Task: estimate the DFT (r2SCAN) result for the Sc-Pd-Al compound ScPd8Al2 (#71).
Answer: bulk modulus B 157 GPa

Task: estimate the DFT (r2SCAN) result for the indium molybdenum selenide InMo3Se3 (#176).
Answer: bulk modulus B 40 GPa

Q: What does r2SCAN+rVV10 give for Sr3As2O (Pbam)?
A: The bulk modulus B is 49 GPa.

Task: estimate the DFT (r2SCAN) result for TlAlSiO4 (#62).
Answer: bulk modulus B 63 GPa

Q: What does DFT (r2SCAN) give for ScGa(BO3)2 (#148)?
A: The bulk modulus B is 194 GPa.

Task: estimate the DFT (r2SCAN) result for the nickel copper tin antimonide Ni2Cu5Sn4Sb4 (#8).
Answer: bulk modulus B 90 GPa

Task: estimate the DFT (r2SCAN) result for HfSiAs (P4/nmm).
Answer: bulk modulus B 131 GPa

Task: estimate the DFT (r2SCAN) result for the calcium cobalt arsenide Ca2Co3As4 (#115).
Answer: bulk modulus B 90 GPa

Q: What does DFT (r2SCAN) give for Sr4Cu2Fe3O8Se2 (#139)?
A: The bulk modulus B is 86 GPa.

Q: What does DFT (r2SCAN) give for PdAsS (P213)?
A: The bulk modulus B is 110 GPa.

Task: estimate the PET-OMAD-S (machine-learned potential) result for ordered InP0.2Sb0.8 (#82) (under an applied pressure of 3 GPa).
Answer: bulk modulus B 59 GPa

Task: estimate the DFT (r2SCAN) result for the potassium copper selenide KCu4Se3 (#123).
Answer: bulk modulus B 46 GPa

Task: estimate the DFT-PBEsol result for the Nb-Pt compound NbPt2 (#71).
Answer: bulk modulus B 275 GPa

Q: What does r2SCAN+rVV10 give for A7 elemental phosphorus?
A: The bulk modulus B is 66 GPa.
In experiments on it, the bulk modulus is 46 GPa (rhombohedral, powder, high-pressure phase, extrapolated to zero pressure, diamond anvil XRD).

Q: What does DFT (r2SCAN) give for beta-Y5Mg24?
A: The bulk modulus B is 42 GPa.

Task: estimate the DFT (r2SCAN) result for Ti3Nb2Mn6Zn (P-1).
Answer: bulk modulus B 100 GPa